Computed values

formula, symmetry, case, functional, remark, result
HgCd5O6, "C2/m, No. 12", hole-type charge carriers, r²SCAN+SOC, "The undoped crystal's own electrons and holes change the coefficient by 10 μV/K or more up to 10²¹ per cm³ at 300 K, up to 10²¹ at 600 K and up to 10²¹ at 900 K, and the second set's often at heavier doping and lower temperature too. Those values hang on the overlap, and on giving electrons and holes the same relaxation time. r2SCAN can close a real gap", S at carrier concentration 1e+18 cm⁻³ and T = 900 K -1 μV K⁻¹; S at carrier concentration 1e+19 cm⁻³ and T = 900 K 1 μV K⁻¹; S at carrier concentration 1e+20 cm⁻³ and T = 900 K 15 μV K⁻¹; S at carrier concentration 1e+21 cm⁻³ and T = 900 K 105 μV K⁻¹
double perovskite La2MgPtO6, -, La antisite on the Pt site (La_{Pt}), r²SCAN with HSE06 band edges, further charges may be stable, N_unpaired (q = 0) 1; N_unpaired (q = -1) 0.00
AuPS2, "Pm, No. 6", -, r²SCAN+rVV10 and r²SCAN, -, elastic constant C11 131 GPa; elastic constant C12 4.2 GPa; elastic constant C13 13.3 GPa; elastic constant C22 144 GPa; elastic constant C23 9.5 GPa; elastic constant C33 26.9 GPa
Be8HfZr3, "Fmmm, No. 69", -, HISS, -, theoretical band gap 0.00 eV